{"compound": "Ca2Pt2Ga", "space_group": "C2/c", "method": "DFT (r2SCAN)", "transition temperature Tc calculated with μ* set to 0.10 [K]": 0.00, "transition temperature Tc calculated with μ* set to 0.16 [K]": 0.00}
{"compound": "LaPtAgAl2", "space_group": "P4/nmm", "method": "PBEsol + SOC", "transition temperature Tc calculated with μ* set to 0.10 [K]": 1.4, "transition temperature Tc calculated with μ* set to 0.16 [K]": 0.46}
{"compound": "cubic Laves phase HfW2", "method": "DFT (r2SCAN)", "transition temperature Tc calculated with μ* set to 0.10 [K]": 0.00, "transition temperature Tc calculated with μ* set to 0.16 [K]": 0.00}
{"compound": "TaB2", "space_group": "I41/amd", "method": "PBEsol + SOC", "transition temperature Tc calculated with μ* set to 0.10 [K]": 10, "transition temperature Tc calculated with μ* set to 0.16 [K]": 5.2}
{"compound": "Ti2Ta2In", "space_group": "I4/mmm", "method": "DFT (r2SCAN)", "transition temperature Tc calculated with μ* set to 0.10 [K]": 2.4, "transition temperature Tc calculated with μ* set to 0.16 [K]": 0.80}